{"compound": "calcium oxide CaO3", "space_group": "Aea2", "method": "r2SCAN meta-GGA", "hole effective mass m_h* harmonically averaged over directions [m_0]": 1.981}
{"compound": "ordered BeTe0.6Se0.4", "space_group": "I-4m2", "system": "tellurium vacancy (VTe), crystallographic site 4f, (x, y, z) = (0, 0.5, 0.64)", "method": "HSE06 hybrid DFT", "remark": "further charges may be stable", "trap level E_t − E_v (2+/+) [eV]": 1.23, "trap depth E_c − E_t (2+/+) [eV]": 1.42, "trap level E_t − E_v (+/0) [eV]": 1.32, "trap depth E_c − E_t (+/0) [eV]": 1.34, "trap level E_t − E_v (0/2−) [eV]": 2.44, "trap depth E_c − E_t (0/2−) [eV]": 0.22}
{"compound": "YInSeS", "space_group": "R3m", "method": "r2SCAN+rVV10", "ab-plane effective electron mass [m_0]": 0.75, "electron effective mass along the c axis [m_0]": 1.0}
{"compound": "C8H5BrO4", "space_group": "P-1", "method": "r2SCAN+rVV10", "mean net atomic charge of C from Bader analysis [e]": 0.41, "mean net atomic charge of H from Bader analysis [e]": 0.33, "mean net atomic charge of O from Bader analysis [e]": -1.24, "mean net atomic charge of Br from Bader analysis [e]": 0.02}
{"compound": "Nb8RhSi2Sb4", "space_group": "I-42m", "method": "r2SCAN meta-GGA", "shear modulus [GPa]": 85, "Young's modulus (Y) [GPa]": 217}
{"compound": "eta-Ti3N2", "method": "PBEsol+DMFT", "largest screened d-shell local moment in the paramagnetic phase [Bohr magnetons]": 0.095, "instantaneous d-shell moment (maximum over sites) [Bohr magnetons]": 1.523, "quasiparticle mass enhancement 1/Z": 1.170}
{"compound": "MAX-phase V2GaC", "system": "uniaxial ε_[1-100] = +1%, ε_⊥ = 0", "method": "r2SCAN meta-GGA", "average DOS within approximately ±0.2 eV of the Fermi level [states/eV per atom]": 0.567, "strain energy E_s [meV/atom]": 1.249, "uniaxial stress σ (positive in tension) [GPa]": 3.410}
{"compound": "sodium lithium lead oxide Na3LiPb2O6", "space_group": "C2/m", "method": "r2SCAN meta-GGA", "root-mean-square displacement of sodium atoms along a at 298 K [Å]": 0.109, "square root of the b-axis mean-square displacement of Na at 298 K [Å]": 0.106, "u_rms,∥c(Na, 298 K) [Å]": 0.100, "root-mean-square displacement of lithium atoms along a at 298 K [Å]": 0.146, "square root of the b-axis mean-square displacement of Li at 298 K [Å]": 0.146, "u_rms,∥c(Li, 298 K) [Å]": 0.182}
{"compound": "Ta2MoZn", "space_group": "P4/mmm", "method": "HSE06 hybrid DFT", "formation energy per atom [eV/atom]": -0.11}
{"compound": "radium manganese neptunium oxide Ra2MnNpO6", "space_group": "Fm-3m", "method": "r2SCAN+U shifted to the HSE06 gap", "direct absorption coefficient at 589 nm [per μm]": 0.00, "theoretical maximum power conversion efficiency of a 0.5 μm thick solar cell from direct absorption [%]": 8.5}
{"compound": "thallium copper gold selenide Tl2CuAuSe4", "space_group": "I-4", "method": "r2SCAN+rVV10", "formation energy per atom [eV/atom]": -0.18}
{"compound": "ordered Mg0.5Zn0.5S", "space_group": "R3m", "system": "-4.5% (0001) biaxial strain", "method": "DSH", "calculated energy band gap [eV]": 4.41}
{"compound": "rubidium fluoride RbF4", "space_group": "P1", "method": "r2SCAN meta-GGA", "rate of change of the band gap with pressure [meV/GPa]": -68.7, "calculated hydrostatic deformation potential of the gap (dE_g/dlnV) [eV]": 0.99, "calculated direct-gap volume deformation potential a_V [eV]": 0.94, "K [GPa]": 14.4}
{"compound": "Cs3La(AsO4)2", "space_group": "P-3m1", "method": "r2SCAN shifted to the HSE06 gap", "absorption threshold for vertical transitions at α = 1 μm⁻¹ [eV]": 6.60, "calculated absorption onset relative to the band gap [eV]": 0.71, "absorption threshold for vertical transitions at α = 10 μm⁻¹ [eV]": 6.79, "direct absorption coefficient at 589 nm [per μm]": 0.00, "theoretical maximum power conversion efficiency of a 0.5 μm thick solar cell from direct absorption [%]": 0.0}
{"compound": "manganese nickel phosphide MnNiP4", "space_group": "P2/m", "method": "DFT (PBEsol)", "formation energy per atom [eV/atom]": -0.58}
{"compound": "strontium silver oxide SrAg2O3", "space_group": "Pmmn", "method": "r2SCAN meta-GGA", "remark": "has imaginary modes", "maximum imaginary frequency in the phonon spectrum (given as negative) [cm^-1]": -282}
{"compound": "Al in place of Si at the interface of WSi2(110) on Si(001)", "system": "1.12×10¹⁴ per cm²", "method": "r2SCAN meta-GGA", "remark": "an idealized interface; this method failed its lab check", "Φ_Bn [eV]": 0.55, "Φ_Bp [eV]": 0.23}
{"compound": "vanadium bromide V3Br8", "space_group": "R-3m", "method": "r2SCAN+U+rVV10", "orbital-resolved DOS at E_F for V 3d (eV⁻¹ per V atom)": 1.61, "orbital-resolved DOS at E_F for Br 4p (eV⁻¹ per Br atom)": 0.18}
{"compound": "potassium thallium protactinium bromide KTl2PaBr8", "space_group": "P2/m", "method": "r2SCAN+rVV10 shifted to the HSE06 gap", "calculated absorption onset relative to the band gap [eV]": 0.28, "absorption threshold for vertical transitions at α = 10 μm⁻¹ [eV]": 2.89, "direct absorption coefficient at 589 nm [per μm]": 0.020, "theoretical maximum power conversion efficiency of a 0.5 μm thick solar cell from direct absorption [%]": 13.0}
{"compound": "Zr3Pd4Zn2 intermetallic", "space_group": "C2/m", "method": "r2SCAN meta-GGA", "optical reflectivity R at 450 nm [%]": 41, "optical reflectivity R at 550 nm [%]": 47, "optical reflectivity R at 633 nm [%]": 53, "optical reflectivity R at 650 nm [%]": 53}
{"compound": "manganese palladium vanadium selenide MnPdVSe4", "space_group": "Cm", "method": "r2SCAN meta-GGA", "logarithmic derivative of the magnetic moment with respect to volume": 0.42, "K [GPa]": 58.6}
{"compound": "Mg3IrAg2 intermetallic", "space_group": "Cmmm", "method": "r2SCAN meta-GGA", "mean net atomic charge of Mg from Bader analysis [e]": 1.58, "mean net atomic charge of Ir from Bader analysis [e]": -2.39, "mean net atomic charge of Ag from Bader analysis [e]": -1.18}
{"compound": "LaNiTeO6", "space_group": "C2", "system": "at T = 600 K", "method": "r2SCAN+U", "cubic-to-harmonic force ratio in percent at classical thermal displacements": 20, "percent 4-phonon contribution to τ⁻¹ of heat-carrying phonons": 8, "tunnelling contribution as a percentage of thermal conductivity": 12}
{"compound": "Ag2MnSnSe4", "space_group": "Pmn21", "method": "r2SCAN+rVV10", "maximum spin moment within an atomic sphere [Bohr magnetons]": 4.25, "energy difference E_non-AM − E_AM between the most stable non-altermagnetic and altermagnetic orders [meV per magnetic atom]": -5.4}